DFT-r2SCAN predicts that VTc2O9 in Cmc21 has a mean-field ordering temperature of 118 K, a Weiss temperature of -113 K, a bandwidth of spin-wave excitations of 74 meV and a max. magnon speed of 61 km s⁻¹.
DFT-HSE06 gives the (110) surface of MgB4O7 in Cmcm (ending in BO over 3 O, from the bulk band edges) a surface electron affinity of -1.1 eV.